Computed values

Task: estimate the r²SCAN result for MgHf₂Ag in #99.
Answer: Mg-site Vzz -0.32 ×10²¹ V/m², asymmetry parameter of the electric field gradient at Mg 0.00, absolute value of eQV_zz/h at the magnesium nucleus 1.54 MHz, highest-frequency Mg NQR line 0.463 MHz, Ag-site Vzz -0.90 ×10²¹ V/m² and asymmetry parameter of the electric field gradient at Ag 0.00

Task: estimate the r²SCAN result for TiVS3 in P21/m.
Answer: Ti-site Vzz -2.77 ×10²¹ V/m², asymmetry parameter of the electric field gradient at Ti 0.12, absolute value of eQV_zz/h at the titanium nucleus 16.6 MHz, highest-frequency Ti NQR line 3.54 MHz, V-site Vzz 2.61 ×10²¹ V/m² and asymmetry parameter of the electric field gradient at V 0.79

Task: estimate the r²SCAN result for Ce2ZrTiN5 in Cmc21.
Answer: Zr-site Vzz 5.61 ×10²¹ V/m², asymmetry parameter of the electric field gradient at Zr 0.02, absolute value of eQV_zz/h at the zirconium nucleus 23.9 MHz, highest-frequency Zr NQR line 7.16 MHz, Ti-site Vzz 3.81 ×10²¹ V/m² and asymmetry parameter of the electric field gradient at Ti 0.57

Task: estimate the r2SCAN+rVV10 result for C10H17ON in P1.
Answer: O-site Vzz -16.5 ×10²¹ V/m², asymmetry parameter of the electric field gradient at O 0.93, absolute value of eQV_zz/h at the oxygen nucleus 10.2 MHz, highest-frequency O NQR line 2.73 MHz, N-site Vzz -7.21 ×10²¹ V/m² and asymmetry parameter of the electric field gradient at N 0.03

Task: estimate the r2SCAN+U result for Ba2YMoO6 in P21/c.
Answer: Mo-site Vzz 8.48 ×10²¹ V/m², asymmetry parameter of the electric field gradient at Mo 0.09, absolute value of eQV_zz/h at the molybdenum nucleus 4.51 MHz and highest-frequency Mo NQR line 1.35 MHz

Task: estimate the r²SCAN result for Rh₂Pt₂Cu in #12.
Answer: Rh-site Vzz 2.48 ×10²¹ V/m², asymmetry parameter of the electric field gradient at Rh 0.87, Cu-site Vzz 0.68 ×10²¹ V/m², asymmetry parameter of the electric field gradient at Cu 0.03, absolute value of eQV_zz/h at the copper nucleus 3.64 MHz and highest-frequency Cu NQR line 1.82 MHz

Task: estimate the r²SCAN result for Rb5KAu6 in Immm.
Answer: K-site Vzz 0.21 ×10²¹ V/m², asymmetry parameter of the electric field gradient at K 0.34, absolute value of eQV_zz/h at the potassium nucleus 0.300 MHz and highest-frequency K NQR line 0.153 MHz

Task: estimate the r²SCAN result for LiAlOS in #26.
Answer: Li-site Vzz -0.064 ×10²¹ V/m², asymmetry parameter of the electric field gradient at Li 0.98, absolute value of eQV_zz/h at the lithium nucleus 0.062 MHz, highest-frequency Li NQR line 0.036 MHz, Al-site Vzz -2.12 ×10²¹ V/m² and asymmetry parameter of the electric field gradient at Al 0.33

Task: estimate the r²SCAN result for Y₃Mg₃Rh₂Cu in #189.
Answer: Rh-site Vzz 6.41 ×10²¹ V/m², asymmetry parameter of the electric field gradient at Rh 0.00, Cu-site Vzz 1.60 ×10²¹ V/m², asymmetry parameter of the electric field gradient at Cu 0.00, absolute value of eQV_zz/h at the copper nucleus 8.50 MHz and highest-frequency Cu NQR line 4.25 MHz

Task: estimate the r²SCAN result for TiNiGa in #194.
Answer: Ti-site Vzz -4.01 ×10²¹ V/m², asymmetry parameter of the electric field gradient at Ti 0.00, absolute value of eQV_zz/h at the titanium nucleus 23.9 MHz, highest-frequency Ti NQR line 5.13 MHz, Ni-site Vzz 3.69 ×10²¹ V/m² and asymmetry parameter of the electric field gradient at Ni 0.00

Task: estimate the r2SCAN+rVV10 result for RbHgSnTe₃ in #63.
Answer: Rb-site Vzz 1.22 ×10²¹ V/m², absolute value of eQV_zz/h at the rubidium nucleus 3.93 MHz, highest-frequency Rb NQR line 1.96 MHz, Sn-site Vzz 4.53 ×10²¹ V/m² and asymmetry parameter of the electric field gradient at Sn 0.13

Task: estimate the r²SCAN result for Ba6Au5Bi in Immm.
Answer: Bi-site Vzz -5.42 ×10²¹ V/m², asymmetry parameter of the electric field gradient at Bi 0.59, absolute value of eQV_zz/h at the bismuth nucleus 55.3 MHz and highest-frequency Bi NQR line 8.96 MHz

Q: What does r²SCAN give for Cs₂K₂IrO₄ in #12?
A: The Cs-site Vzz is 15.6 ×10²¹ V/m², the asymmetry parameter of the electric field gradient at Cs is 0.65, the absolute value of eQV_zz/h at the cesium nucleus is 1.29 MHz, the highest-frequency Cs NQR line is 0.265 MHz, the K-site Vzz is 4.03 ×10²¹ V/m² and the asymmetry parameter of the electric field gradient at K is 0.57.

Task: estimate the r²SCAN result for ordered BeSe₀.₅S₀.₅ in #115.
Answer: Be-site Vzz -0.02 ×10²¹ V/m², asymmetry parameter of the electric field gradient at Be 0.34, absolute value of eQV_zz/h at the beryllium nucleus 0.025 MHz, highest-frequency Be NQR line 0.013 MHz, Se-site Vzz 2.65 ×10²¹ V/m² and asymmetry parameter of the electric field gradient at Se 0.00

Q: What does r2SCAN+rVV10 give for AuAlTe2 in Cc?
A: The Al-site Vzz is 1.41 ×10²¹ V/m², the asymmetry parameter of the electric field gradient at Al is 0.49, the absolute value of eQV_zz/h at the aluminum nucleus is 5.01 MHz and the highest-frequency Al NQR line is 1.44 MHz.

Task: estimate the r²SCAN result for BiSnSbO₆ in #163.
Answer: Bi-site Vzz -6.47 ×10²¹ V/m², asymmetry parameter of the electric field gradient at Bi 0.00, absolute value of eQV_zz/h at the bismuth nucleus 66.0 MHz, highest-frequency Bi NQR line 11.0 MHz, Sn-site Vzz 6.70 ×10²¹ V/m² and asymmetry parameter of the electric field gradient at Sn 0.00